hexagonal Co3Ge [P6_3/mmc]; DFT-r2SCAN (remark: the magnetic order is undecided); net magnetic moment: 4.4 μB/formula unit
tetragonal GaHg2AgS4 [I-4]; DFT-r2SCAN; net magnetic moment: 0.00 μB per formula unit
orthorhombic KAlO2 (potassium aluminate) [Ima2]; r²SCAN+rVV10; total magnetic moment: 0.00 μB per formula unit
tetragonal CrBeCdF4 [P4/n]; r²SCAN+U; total spin moment: 0.00 μB/formula unit
MgMnBi2S4Br2 [C2/m]; PBEsol+U (remark: not the ground state); net magnetic moment: 5.0 μB per formula unit
Gd2O2ICl [P4mm]; r²SCAN+rVV10; total spin moment: 0.00 μB/formula unit
monoclinic Fe2TiO5 (ferric titanate) [C2]; r²SCAN+U; net magnetic moment: 0.00 μB per formula unit
cubic SnTi3 [Fm-3m]; DFT-r2SCAN; net moment: 1.93 μB/formula unit
rhombohedral Co8NbHf2Sc [R3m]; DFT-r2SCAN; magnetic moment: 8.55 μB/formula unit
calcite-type VBO3 [R-3c]; DFT-PBE; total magnetic moment: 2.0 μB per formula unit
orthorhombic Pd5As3 [Pmc2_1]; r²SCAN+rVV10; net magnetic moment: 0.00 μB per formula unit
tetragonal Ga3AgAs2Se2 [P-4m2]; DFT-r2SCAN; total magnetic moment: 0.00 μB/formula unit
tetragonal MoInOF2 [P4/mmm]; r²SCAN+U; total magnetic moment: 0.00 μB/formula unit
tetragonal InMn [P4/mmm]; WC (remark: other calculations of this phase find no net moment); total spin moment: 3.34 μB/formula unit
rhombohedral Ta3Ac2K3O12 [R3]; DFT-HSE06; total magnetic moment per formula unit: 0.00 μB
tetragonal Ba3Tl2O5Br2 [I4/mmm]; DFT-HSE06; net moment: 0.00 μB/formula unit